First-principles data

GGA-PBEsol gives Ba$_2$LaNbO$_6$ in C2/m (under uniaxial strain of +1% in the [010] direction) a softest optical mode frequency at q = 0 (negative if unstable) of 55.32 1/cm, a direction-averaged optical dielectric constant of 4.932 and a direction-averaged n(0) of 2.221. r²SCAN+rVV10 predicts that C16H14N2O4Zn in P-1 has a per-atom electron population of the occupied N(2p) states of 3.7, a centre of gravity of the occupied N 2p states with respect to the top of the valence band of -4.51 eV, a per-atom electron population of the occupied H(1s) states of 0.7, a centre of gravity of the occupied H 1s states with respect to the top of the valence band of -5.62 eV, a per-atom electron population of the occupied Zn(3d) states of 10 and a centre of gravity of the occupied Zn 3d states with respect to the top of the valence band of -4.11 eV. r²SCAN+rVV10 gives CsNaCdCl4 in P21/m a distance to the convex hull of 93 meV atom⁻¹, a cohesive energy of the solid of 3.06 eV per atom and a ρ of 3.21 g/cc. r²SCAN+U+rVV10 gives KLiFeBr$_4$ in I-4 an absolute value of eQV_zz/h at the bromine nucleus of 112 MHz and a highest zero-field quadrupole resonance frequency of the Br nuclei of 56.2 MHz. HSE predicts that the (010) surface of SrWO4 in P2/c (11.6 Å film) has a surface ionisation energy of 7.98 eV. r²SCAN with HSE06 band edges predicts that an Ag-on-Ga antisite in α-AgGaO$_2$ (chemical potentials set by the host's decomposition products) has an energy of formation for net charge -1 with the electron chemical potential at the VBM of 3.53 eV and an energy of formation for net charge -2 with the electron chemical potential at the VBM of 5.70 eV. r²SCAN+U gives a neutral vacant vanadium site in Al$_2$V$_2$O$_7$ in C2/c (V-rich growth conditions) an E$_f$ of 4.76 eV. LDA predicts that ScC$_2$ in C2/m has a ΔH$_f$ of -0.34 eV per atom. r²SCAN+rVV10 gives InAlS$_3$ in Cmc2$_1$ an effective mass of holes in the b direction of 0.85 m_e, a m*$_h$,a of 1.3 m_e and a hole mass parallel to the c-axis of 3.4 m_e. r²SCAN gives Zn$_2$BeO$_3$ in Cmc2$_1$ a ΔH$_f$ of -2.06 eV per atom. r²SCAN+rVV10 predicts that P63/mmc Ti2AlN(0001) on I-42m Zr3GeO8(101) (remark: this method failed a lab check: work of separation) has a work of separation (WoS) of 3.06 J/m^2. HSE gives Mn$_2$IrZn$_2$PtAl$_2$ in P-4m2 a density of states N(E) averaged over approximately E$_F$ ± 0.2 eV of 0.282 states/eV per atom, a spin polarisation in the vicinity of the Fermi level of -12.97 % and a maximum spin magnetic moment on a single atom of 4.152 Bohr magnetons. HSE gives an AuAsTe(001) slab in C2/m (11.8 Å thin film) (remark: doubtful: it includes the strain energy of another functional's geometry) a surface formation energy of 0.23 J/m^2. r²SCAN predicts that KInS$_2$ in Pccn (using the AgInS$_2$ cell parameters) (remark: doubtful: a control may not isolate what it is meant to, or may not be quite as described) has a strong-absorption onset (α = 10 μm⁻¹) of 3.521 eV, a reflectance (589 nm) of 18.49 %, a 589 nm refractive index of 2.509, an imaginary part of the refractive index at 589 nm of 0.018, a 193 nm refractive index of 2.145 and an imaginary part of the refractive index at 193 nm of 1.597. r²SCAN gives CdZn$_3$S$_4$ in P-43m an effective e$_{33}$ along the optimum direction of 0.21 C/m², a piezoelectric coefficient d$_{33}$ maximized over crystal orientation of 2.6 pC/N, a largest shear piezoelectric modulus d of 4.6 pC/N, an unsigned hydrostatic piezo coefficient d$_h$ of 0.0 pC/N, a highest longitudinal piezoelectric coefficient g of 33.4 mV m/N and a largest electromechanical coupling k_t² of 0.5 %. r²SCAN gives Rh4AgIn5 in P4/mmm a principal component of the electric field gradient at the silver site of 2.99 ×10²¹ V/m² and a η of the EFG at Ag of 0.00. HSE gives LaCeBr$_6$ in Amm2 a calculated minimum direct band gap of 4.03 eV. r²SCAN+rVV10 predicts that the (103) surface of CuIn2AsSe2 in I-4m2 (ending in half a plane of CuIn2 over Se) has a mean E$_{surf}$ of 0.85 J/m^2 and a mean tensile surface stress τ (in-plane average) of 1.0 N/m. HSE predicts that NaHg$_2$TcO$_4$ in I-4m2 has a calculated minimum direct band gap of 2.02 eV, a calculated E$_{gap}$ with SO coupling of 2.03 eV and a calculated lowest direct energy gap with spin–orbit effects of 2.04 eV. r²SCAN+rVV10 predicts that CsCdBi in P4/nmm has a mean Bader atomic volume of cesium of 41.8 Å^3, a mean Bader atomic volume of cadmium of 25.1 Å^3 and a mean Bader atomic volume of bismuth of 46.4 Å^3. r²SCAN+rVV10 with HSE06 band edges predicts that a film of Rb$_2$O (111) [Fm-3m] on Na$_3$P (0001) [P6$_3$/mmc], lattice match 2 has a VBO (film − the substrate) of -0.983 eV and a CBO (film − the substrate) of 0.605 eV. r²SCAN predicts that a-Si$_{0.52}$Ca$_{0.48}$O$_{1.52}$ (remark: a learned potential made the glass) has a DC dielectric constant of 8.350. r²SCAN+U predicts that a BaNi$_2$V$_2$O$_8$(01-12) slab in R-3 (outermost layer O, subsurface Ni) has a calculated E$_g$,surf of 3.01 eV. r²SCAN gives Sr$_2$PdTeO$_6$ in C2/m an incompressibility of 121 GPa. GGA-PBEsol gives CsRb$_2$MnO$_4$ in I-4 a maximum spin magnetic moment on a single atom of 1.589 Bohr magnetons. r²SCAN gives Cs$_4$YF$_7$ in C2/m a density of states effective mass for electrons of 0.58 m_e, an effective conduction band density of states (300 K) of 1.1e+19 per cm³, an energy offset of the second conduction band from the first of 1.06 eV, a hole effective mass of 24 m_e, a valence-band density-of-states effective mass of 19 m_e and a VB effective density of states at room temperature of 2.1e+21 per cm³. r²SCAN predicts that Ac$_3$Cu$_2$Si$_4$ in C2/m has an incompressibility of 83 GPa. GGA-PBEsol predicts that Ca$_2$AlBiO$_6$ in I4/m (using the Sr$_2$AlBiO$_6$ cell parameters) has a calculated bandgap energy of 0.97 eV. r²SCAN+rVV10 predicts that PrGeBi in Cmcm has a ΔH$_f$ of -0.79 eV per atom. r²SCAN predicts that CeFe₂GeN in Cmcm has a Ce atomic magnetic moment μ(Ce) of 0.75 Bohr magnetons. r²SCAN gives Mg5Rh4Au in P4/mmm a per-atom electron population of the occupied Rh(4d) states of 8.9, a centre of gravity of the occupied Rh 4d states with respect to the Fermi energy of -1.78 eV, a per-atom electron population of the occupied Au(5d) states of 9.8 and a centre of gravity of the occupied Au 5d states with respect to the Fermi energy of -5.13 eV. r²SCAN with HSE06 band edges gives F vacancy in YSeF in P21/m (site 2e at 0.91 0.25 0.69, in the growth that favours it most) an energy of formation for net charge +1 with the electron chemical potential at the VBM of -2.78 eV and an energy of formation for net charge 0 with the electron chemical potential at the VBM of 0.20 eV.